## Ca2Cu3Ga in P63/mmc, (10-10) surface, 13.8 Å film
PET-MAD-S 1.6 (machine-learned potential) results
γ$_{surf}$: 0.75 J/m²

## AlGaSiO$_{5}$ in Pnma, No. 62, (010) surface plane
r²SCAN results
γ$_{surf}$: 0.77 J/m²

## Hf3TaFe8 in P3m1, (01-11) surface
r²SCAN results
γ$_{surf}$: 2.69 J/m²

## Ag3SbF12 in P-1, (110) surface, ending in F over F and 2 F
r²SCAN results
γ$_{surf}$: 0.20 J/m²

## delafossite AlCuO$_{2}$ in R$\bar{3}$m, No. 166, (11$\bar{2}$0) surface plane, 10.0-Å-thick slab
PBEsol+D3(BJ) results
remark: doubtful: it includes the strain energy of another functional's geometry
γ$_{surf}$: 1.97 J/m²

## Ca2W3O8 in Cm, (110) surface
r²SCAN+U results
γ$_{surf}$: 1.20 J/m²

## CoW$_{2}$B$_{2}$ in Immm, No. 71, (121) surface plane, spin polarisation off
r²SCAN results
γ$_{surf}$: 3.57 J/m²

## Co$_{6}$Si$_{2}$B in P$\bar{6}$2m, No. 189, (10$\bar{1}$0) surface plane, Co-terminated, with Si beneath
r²SCAN results
γ$_{surf}$: 2.16 J/m²

## Ni4GaAl2 in I4/mmm, (001) surface, no spin
r²SCAN results
γ$_{surf}$: 1.93 J/m²

## Al$_{8}$In$_{3}$LaSb$_{12}$ in P1, No. 1, (100) surface plane
r²SCAN results
γ$_{surf}$: 0.59 J/m²

## GaCuPt$_{2}$Fe$_{4}$ in I4/mmm, No. 139, (101) surface plane
r²SCAN results
γ$_{surf}$: 1.76 J/m²

## Pd$_{2}$Sc$_{7}$Se$_{2}$ in Imm2, No. 44, (010) surface plane, terminated by half a plane of ScSe$_{2}$, with Sc beneath
r²SCAN results
γ$_{surf}$: 1.03 J/m²

## ZrHfAs$_{2}$S$_{2}$ in Imm2, No. 44, (100) surface plane, 7.1-Å-thick slab
r²SCAN results
γ$_{surf}$: 1.36 J/m²

## A15 Cr$_{3}$Ge, (100) surface plane, terminated by half a plane of Cr, with Cr$_{2}$Ge beneath
r²SCAN results
γ$_{surf}$: 1.57 J/m²

## La$_{2}$NSeF in C2/m, No. 12, (110) surface plane, 11.4-Å-thick slab
PBEsol results
γ$_{surf}$: 0.88 J/m²

## Rb3BAs2 in C2/c, (111) surface
r²SCAN+rVV10 results
γ$_{surf}$: 0.24 J/m²

## Hg$_{2}$MgSe$_{3}$ in Imm2, No. 44, (010) surface plane, HgSe-terminated, with MgSe beneath
r²SCAN+rVV10 results
γ$_{surf}$: 0.32 J/m²

## Al$_{7}$Ba$_{2}$Si in P$\bar{4}$m2, No. 115, (112) surface plane, terminated by 2 Al, with Ba$_{2}$Al$_{3}$Si beneath
r²SCAN results
γ$_{surf}$: 0.73 J/m²

## Ti$_{2}$GeO$_{6}$ in C2/c, No. 15, (001) surface plane, 10.1-Å-thick slab
SG4 results
remark: doubtful: it includes the strain energy of another functional's geometry
γ$_{surf}$: 1.10 J/m²

## ordered Mg$_{0.75}$Hg$_{0.25}$Se in Pmn2$_{1}$, No. 31, (110) surface plane, HgSe-terminated, with MgSe beneath
r²SCAN+rVV10 results
γ$_{surf}$: 0.49 J/m²

## BaInP in Pnma, (100) surface, 15.2 Å film
PBEsol results
γ$_{surf}$: 0.82 J/m²

## HfFe$_{2}$Si$_{2}$ in Pbcm, No. 57, (010) surface plane, 13.9-Å-thick slab
r²SCAN results
remark: doubtful: it includes the strain energy of another functional's geometry
γ$_{surf}$: 2.32 J/m²

## Nb$_{2}$B$_{3}$ in Cmcm, No. 63, (010) surface plane, Nb-terminated, with B beneath
r²SCAN results
γ$_{surf}$: 3.08 J/m²

## γ-TeO$_{2}$, (021) surface plane
r²SCAN results
γ$_{surf}$: 0.40 J/m²

## ordered PbS$_{0.5}$Se$_{0.5}$ in Fmmm, No. 69, (100) surface plane, 10.6-Å-thick slab
HSE06 results
remark: doubtful: it includes the strain energy of another functional's geometry
γ$_{surf}$: 0.46 J/m²

## YMnGe in Pnma, (101) surface, ending in YGe over Y
r²SCAN results
γ$_{surf}$: 1.26 J/m²

## ZnHfN2 in Pna21, (210) surface
r²SCAN results
remark: may be polar
γ$_{surf}$: 1.87 J/m²

## Mg$_{3}$Sb$_{2}$ in P2/m, No. 10, (001) surface plane
r²SCAN results
γ$_{surf}$: 0.34 J/m²

## ZnMn$_{2}$O$_{6}$ in P$\bar{3}$1m, No. 162, (11$\bar{2}$0) surface plane, 9.6-Å-thick slab
r²SCAN results
γ$_{surf}$: 1.05 J/m²

## chalcopyrite SnCdAs$_{2}$, (103) surface plane
r²SCAN+rVV10 results
γ$_{surf}$: 0.72 J/m²

## InY$_{4}$TlTe$_{8}$ in R$\bar{3}$m, No. 166, (0001) surface plane
r²SCAN+rVV10 results
γ$_{surf}$: 0.14 J/m²

## Y3InO in Ama2, (010) surface, ending in In over 3 Y
r²SCAN+rVV10 results
γ$_{surf}$: 1.16 J/m²